We ran r2SCAN + spin-orbit coupling on holes in LaY2N3 (C2/m) (remark: The undoped crystal's own electrons and holes change the coefficient by 10 μV/K or more up to 10¹⁸ per cm³ at 600 K and up to 10¹⁹ at 900 K, and the second set's often at heavier doping and lower temperature too. Those values, of which some even have their sign reversed, hang on the gap, and on giving electrons and holes the same relaxation time. r2SCAN usually makes a gap too narrow. HSE06 gives these bands a gap of 1.04 eV) and found that its maximum power factor divided by relaxation time at 300 K with a Seebeck coefficient magnitude of at least 100 μV/K is 34 ×10¹⁰ W/(m K² s).
We ran HSE06 + spin-orbit coupling on electrons in Mg4TeSe2S (P-4m2) and found that its maximum power factor divided by relaxation time at 900 K with a Seebeck coefficient magnitude of at least 100 μV/K is 11 ×10¹⁰ W/(m K² s).
When mobile holes (h⁺) in NaPb2IO6 (P21/c) is calculated with r2SCAN + spin-orbit coupling, the maximum S²σ/τ at 300 K is 17 ×10¹⁰ W/(m K² s), the maximum S²σ/τ at 600 K is 25 ×10¹⁰ W/(m K² s) and the maximum S²σ/τ at 900 K is 28 ×10¹⁰ W/(m K² s).
We ran r2SCAN + spin-orbit coupling on electrons in Ca2Sb (I4/mmm) (remark: The undoped crystal's own electrons and holes change the coefficient by 10 μV/K or more up to 10¹⁹ per cm³ at 300 K, up to 10²⁰ at 600 K and up to 10²⁰ at 900 K, and the second set's often at heavier doping and lower temperature too. Those values hang on the gap, and on giving electrons and holes the same relaxation time. r2SCAN usually makes a gap too narrow. HSE06 gives these bands a gap of 0.43 eV) and found that its maximum S²σ/τ at 300 K is 6.4 ×10¹⁰ W/(m K² s), its maximum S²σ/τ at 600 K is 11 ×10¹⁰ W/(m K² s) and its maximum S²σ/τ at 900 K is 21 ×10¹⁰ W/(m K² s).
When mobile holes (h⁺) in CuHg2GaS4 (I-4) is calculated with r2SCAN + spin-orbit coupling (remark: The undoped crystal's own electrons and holes change the coefficient by 10 μV/K or more up to 10¹⁸ per cm³ at 300 K, up to 10²⁰ at 600 K and up to 10²⁰ at 900 K, and the second set's often at heavier doping and lower temperature too. Those values, of which some even have their sign reversed, hang on the gap, and on giving electrons and holes the same relaxation time. r2SCAN usually makes a gap too narrow. HSE06 gives these bands a gap of 0.97 eV), the maximum S²σ/τ at 300 K is 16 ×10¹⁰ W/(m K² s), the maximum S²σ/τ at 600 K is 40 ×10¹⁰ W/(m K² s) and the maximum S²σ/τ at 900 K is 55 ×10¹⁰ W/(m K² s).
We ran r2SCAN + spin-orbit coupling on mobile holes (h⁺) in BaSi7N10 (Pc) and found that its maximum S²σ/τ at 300 K is 11 ×10¹⁰ W/(m K² s), its maximum S²σ/τ at 600 K is 17 ×10¹⁰ W/(m K² s) and its maximum S²σ/τ at 900 K is 19 ×10¹⁰ W/(m K² s).
We ran r2SCAN + spin-orbit coupling on electron carriers in Tl2CdSnTe4 (I-42m) (remark: The undoped crystal's own electrons and holes change the coefficient by 10 μV/K or more up to 10¹⁸ per cm³ at 600 K and up to 10¹⁹ at 900 K, and the second set's often at heavier doping and lower temperature too. Those values hang on the gap, and on giving electrons and holes the same relaxation time. r2SCAN usually makes a gap too narrow. HSE06 gives these bands a gap of 0.68 eV) and found that its maximum S²σ/τ at 300 K is 11 ×10¹⁰ W/(m K² s), its maximum S²σ/τ at 600 K is 30 ×10¹⁰ W/(m K² s) and its maximum S²σ/τ at 900 K is 47 ×10¹⁰ W/(m K² s).
We ran HSE06 + spin-orbit coupling on mobile holes (h⁺) in MgGa2GeN4 (I-42m) and found that its maximum S²σ/τ at 300 K is 24 ×10¹⁰ W/(m K² s), its maximum S²σ/τ at 600 K is 65 ×10¹⁰ W/(m K² s) and its maximum S²σ/τ at 900 K is 97 ×10¹⁰ W/(m K² s).
We ran HSE06 + spin-orbit coupling on electrons in K3LiP2O7 (C2221) and found that its maximum S²σ/τ at 300 K is 3.0 ×10¹⁰ W/(m K² s), its maximum S²σ/τ at 600 K is 8.6 ×10¹⁰ W/(m K² s) and its maximum S²σ/τ at 900 K is 15 ×10¹⁰ W/(m K² s).
We ran HSE06 + spin-orbit coupling on electrons in LaVO4 (P21/c) and found that its maximum S²σ/τ at 300 K is 14 ×10¹⁰ W/(m K² s), its maximum S²σ/τ at 600 K is 16 ×10¹⁰ W/(m K² s) and its maximum S²σ/τ at 900 K is 15 ×10¹⁰ W/(m K² s).
When electron carriers in PbCdO3 (Pnma) is calculated with r2SCAN + spin-orbit coupling (remark: The undoped crystal's own electrons and holes change the coefficient by 10 μV/K or more up to 10¹⁸ per cm³ at 300 K, up to 10¹⁹ at 600 K and up to 10¹⁹ at 900 K, and the second set's often at heavier doping and lower temperature too. Those values hang on the gap, and on giving electrons and holes the same relaxation time. r2SCAN usually makes a gap too narrow), the maximum S²σ/τ at 600 K is 3.5 ×10¹⁰ W/(m K² s) and the maximum S²σ/τ at 900 K is 6.2 ×10¹⁰ W/(m K² s).
We ran HSE06 + spin-orbit coupling on electron carriers in titanium(IV) sulfide (TiS2) (P63mc) and found that its maximum S²σ/τ at 300 K is 47 ×10¹⁰ W/(m K² s), its maximum S²σ/τ at 600 K is 89 ×10¹⁰ W/(m K² s) and its maximum S²σ/τ at 900 K is 130 ×10¹⁰ W/(m K² s).